Simulation summary

According to hybrid DFT (HSE06), PbCrO(BO₃) in Pnma has a Young's modulus calculated with HSE06 of 125 GPa, a HSE06 shear modulus G of 50 GPa and a bulk modulus of 83.7 GPa. At the hybrid DFT (HSE06) level, In₂Sn₃S₇ (indium tin sulfide) in P2₁/m shows a Young's modulus calculated with HSE06 of 56 GPa, a modulus of rigidity (G) of 23 GPa, a bulk modulus calculated with the HSE06 hybrid functional of 35 GPa and a polycrystalline Poisson's ratio of 0.230.